Calculated properties

Fe11CoB4 (space group Pm, monoclinic); GGA-PBEsol (remark: another spin order may be lower); net moment: 20.96 μB/formula unit
WMn4Al (space group F-43m, cubic); r²SCAN; net moment: 0.00 μB/formula unit